film of a-Mg₂Nd₂O₅ on GaAs by DFT (r2SCAN) (remark: a learned potential made the glass; this method failed its lab check) => mass density of the insulator 5.400 g/cm3, insulator ε∞ 3.718
film of a-SiO₀.₄₄N₁.₀₄ on 3C-SiC by DFT (r2SCAN) (remark: a learned potential made the glass; this method failed its lab check) => mass density of the insulator 2.609 g/cm3, insulator ε∞ 3.225
film of a-La₀.₇Sc₀.₃O₁.₂₉N₀.₁₄ on GaN by DFT (r2SCAN) (remark: a learned potential made the glass) => mass density of the insulator 5.449 g/cm3, insulator ε∞ 4.467
amorphous Zr0.8Ge0.2O2 on 4H-SiC by DFT (r2SCAN) (remark: a learned potential made the glass) => mass density of the insulator 4.870 g/cm3, insulator ε∞ 4.047
film of a-Ca₀.₉Al₀.₁O₁.₀₅ on GaN by DFT (r2SCAN) (remark: a learned potential made the glass) => mass density of the insulator 2.82 g/cm3, insulator ε∞ 3.14
film of a-Tm₂O₃ on Ge by DFT (r2SCAN) (remark: a learned potential made the glass; this method failed its lab check) => mass density of the insulator 8.942 g/cm3, insulator ε∞ 3.737
film of a-Zr₀.₇Ta₀.₃O₂.₁₅ on GaN by DFT (r2SCAN) (remark: a learned potential made the glass) => mass density of the insulator 5.855 g/cm3, insulator ε∞ 4.236
amorphous Sr0.6Sm0.4O1.2 on GaN by DFT (r2SCAN) (remark: a learned potential made the glass) => mass density of the insulator 5.257 g/cm3, insulator ε∞ 3.505
film of a-Y₀.₆Al₀.₄O₁.₀₉N₀.₂₇ on GaN by DFT (r2SCAN) (remark: a learned potential made the glass) => mass density of the insulator 4.259 g/cm3, insulator ε∞ 3.765
film of a-Dy₀.₇Ta₀.₃O₁.₃₁N₀.₃₃ on 4H-SiC by DFT (r2SCAN) (remark: a learned potential made the glass) => mass density of the insulator 8.465 g/cm3, insulator ε∞ 4.392
film of a-Dy₀.₈Zn₀.₂O₁.₄ on InP by DFT (r2SCAN) (remark: a learned potential made the glass; this method failed its lab check) => mass density of the insulator 7.843 g/cm3, insulator ε∞ 3.862
film of a-B₂Sr₂O₅ on InAs by DFT (r2SCAN) (remark: a learned potential made the glass; this method failed its lab check) => mass density of the insulator 3.361 g/cm3, insulator ε∞ 2.553